Crystal; Space group; Theory; Density of states within about 0.4 eV of the Fermi level [states/eV per atom]
Al4CoLa; Cmcm; DFT-r2SCAN; 0.411